Computed values

When a zinc-blende AlSb (111)B/rhombohedral Ga₂O₃ (0001) stack is calculated with r2SCAN+rVV10 with HSE06 band edges, the valence band lineup (AlSb measured from Ga₂O₃) is 3.84 eV and the conduction band lineup (AlSb measured from Ga₂O₃) is 0.76 eV.
We ran DFT (r2SCAN) on ZrAu₂ [P6/mmm] and found that its ΔHf is -0.57 eV atom⁻¹.
When Ac2NHTe [I-4m2] is calculated with r2SCAN shifted to the HSE06 gap, the theoretical absorption onset relative to the band gap is 0.50 eV, the direct-transition absorption onset at α = 10 × 10⁴ cm⁻¹ is 3.42 eV, the α_direct at λ = 589 nm is 1.0 per μm and the photovoltaic efficiency limit of a 0.5 μm film from direct optical transitions is 15.2 %.
We ran r2SCAN+rVV10 on Ba2BiSb2 [Immm] and found that its first-neighbor distance r(Sb–Sb) is 3.08 Å, its Bi–Sb nearest-neighbor distance is 3.30 Å and its Ba–Sb nearest-neighbor distance is 3.60 Å.